r2SCAN+rVV10 and PBEsol+U predicts that PdTlLi2Br6 (space group No. 2) has a strongest infrared line of 191 cm-1, a strongest infrared line's intensity of 420 km/mol, a total infrared intensity of 1630 km/mol and a highest polar longitudinal frequency of 295 cm-1.
DFT-r2SCAN gives Ba2AgAu3Sn4 (space group P-4m2) a mean Bader basin volume (Ba) of 27.2 Å³, a mean Bader basin volume (Ag) of 23.2 Å³, a mean Bader basin volume (Au) of 28.4 Å³ and a mean Bader basin volume (Sn) of 25.1 Å³.
r2SCAN+rVV10 gives BaSrS2 (space group R3m) a hole mass (in the ab plane) of 1.3 m_e and a hole mass (along c) of 0.32 m_e.
DFT-HSE06 predicts that Na2LiMnCO7P (space group No. 11) has a sizes of the largest moments within atomic spheres (Mn) of 4.20 μB.
PBE0 predicts that the (Na_Mg–H_i) defect complex in magnesium oxide (MgO) has a binding energy (positive if they attract) (Na_Mg(-1) + H_i(+1) → Na_Mg–H_i(0)) of 0.83 eV and a binding energy (positive if they attract) (Na_Mg(-1) + H_i(-1) → Na_Mg–H_i(-2)) of -0.28 eV.
r2SCAN with HSE06 band edges predicts that NbSi2 on top of In2AsP(110) (remark: this method failed a lab check: a barrier's change between two contacts on one III–V crystal; this method failed a lab check: a barrier's change between two nitrides or other such compounds on Si or Ge) has an electron barrier of -0.19 eV and a hole barrier of 0.94 eV.
r2SCAN+rVV10 predicts that La0.56Al0.3Hf0.14O1.57 glass (remark: a learned potential made the glass) has a density of 5.996 g/cm³, a Young's modulus of 92.385 GPa, a mean coordination of the cations of 5.953, a mean bond length of 2.280 Å and a formation energy of -3.600 eV/atom.
DFT-HSE06 predicts that Ga12Bi2Sr6O27 (space group No. 146) has a theoretical least direct gap of 4.45 eV, a theoretical band gap with spin-orbit coupling of 4.13 eV and a theoretical least direct gap with spin-orbit coupling of 4.15 eV.